Simulation summary

Task: estimate the r2SCAN result for AlZnMgSc (Pmmm).
Answer: volume 18.4 A^3/atom